DFT results

| Crystal | Space group | Case | Theory | Remark | Result |
|---|---|---|---|---|---|
| ordered Ga$_{0.375}$Al$_{0.625}$P$_{0.125}$As$_{0.875}$ | #6 | neutral Al-site vacancy (site 3 of 5), vs. pure elements, 32 atoms/cell | SevenNet-0+D3(BJ) (machine-learned potential) | - | ΔE$_{f}$ 2.6 eV |
| ordered Ga$_{2.5}$Al$_{0.5}$NP$_{2}$ | #156 | lattice fixed to that of Ga$_{5}$AlN$_{2}$As$_{4}$ | r²SCAN | - | lowest zone-center optical phonon frequency (negative if imaginary) 52.28 1/cm |
| CsSrCl$_{3}$ | #127 | - | r2SCAN+rVV10 | - | volume per atom 35 Å3/atom |
| alpha-B$_{2}$O$_{3}$ | - | uniaxial [0001] strain of +3% | DFT-LDA | doubtful | direction-averaged hole mass m$_{h}$ (harmonic mean) 3.640 m_0 |
| Co$_{2}$MnGa | #123 | - | r²SCAN | - | ω$_{p}$ 3.68 eV; square root of the mean-square Fermi velocity 3.01 ×10⁵ m/s; ρλ 12.3 ×10⁻¹⁶ Ω m²; lowest plasma frequency ω$_{p}$ 3.49 eV; maximum plasma frequency 4.02 eV; ρλ along the most favorable axis 10.2 ×10⁻¹⁶ Ω m² |
| Sc6TeSe5 | C2/m | (10-1) surface | r²SCAN | - | surface formation energy 0.5 J/m^2 |
| Sr$_{4}$Bi$_{2}$N | #65 | - | r2SCAN+rVV10 | - | lightness in the CIE L*a*b* color space 58; a* -4; b* -9; chroma in the CIE L*a*b* colour space 10 |
| Sn$_{0.619}$Zr$_{0.381}$O$_{2}$ | #136 | random mixed crystal | r²SCAN | - | energy of mixing 18.6 meV per atom; interaction parameter Ω 0.236 eV per shared site; density ρ 6.26 g/cc; excess volume relative to Vegard's law 0.2 % |
| orthorhombic Ba$_{2}$SiO$_{4}$ | - | Si-site Ni | r2SCAN with HSE06 band edges | - | transition level ε(-1/-2) measured from the VBM 3.91 eV; transition level ε(-1/-2) measured down from the CBM 2.51 eV; transition level ε(-2/-3) measured from the VBM 5.32 eV; transition level ε(-2/-3) measured down from the CBM 1.10 eV; transition level ε(-3/-4) measured from the VBM 6.23 eV |
| Ta$_{5}$Ru$_{6}$Ge | #71 | - | r²SCAN | - | mean net atomic charge of Ta from Bader analysis 1.21 e; mean net atomic charge of Ru from Bader analysis -1.02 e; mean net atomic charge of Ge from Bader analysis 0.06 e |
| Pb$_{3}$CdS$_{2}$Se$_{2}$ | #160 | uniaxial [11-20] strain of -4.5% | r²SCAN | - | calculated lowest direct band-gap energy E$_{dir}$ 1.091 eV |
| Si(CN$_{2}$)$_{2}$ | #224 | - | GW (G₀W₀@r2SCAN) | - | calculated electronic band gap 7.0 eV |
| ZnSiO3 | Ibam | holes | r2SCAN with spin–orbit coupling | The holes are so heavy that they may hop rather than move in bands, which the calculation assumes | highest power factor normalised by the relaxation time at 300 K 9.4 ×10¹⁰ W/(m K² s); highest power factor normalised by the relaxation time at 600 K 12 ×10¹⁰ W/(m K² s); highest power factor normalised by the relaxation time at 900 K 14 ×10¹⁰ W/(m K² s) |
| Pd$_{3}$Te$_{2}$ | #63 | - | r2SCAN, for the best-conducting or the mean polarisation | above a zero of ε1 at 2.78 eV that is too damped to count | first plasmon energy E$_{p}$ (best-conducting or mean polarisation) 16.16 eV |
| PtO | #131 | electrons as charge carriers | r2SCAN with spin–orbit coupling | The undoped crystal's own electrons and holes change the coefficient by 10 μV/K or more up to 10²⁰ per cm³ at 300 K, up to 10²¹ at 600 K and up to 10²¹ at 900 K, and the second set's often at heavier doping and lower temperature too. Those values, of which some even have their sign reversed, hang on the overlap, and on giving electrons and holes the same relaxation time. r2SCAN can close a real gap | highest power factor normalised by the relaxation time at 300 K 6.4 ×10¹⁰ W/(m K² s); highest power factor normalised by the relaxation time at 600 K 21 ×10¹⁰ W/(m K² s); highest power factor normalised by the relaxation time at 900 K 21 ×10¹⁰ W/(m K² s) |
| Sc$_{4}$AsP$_{2}$Se | #10 | - | r²SCAN | - | average interband dielectric loss factor ε″ over the 800–2500 nm band 3.5 |